DFT results

r²SCAN+rVV10 run on I-4 Ni3P(110) on Pnma SnS(100) finished: shortest distance across = 2.33 Å, interface dipole = 0.87 eV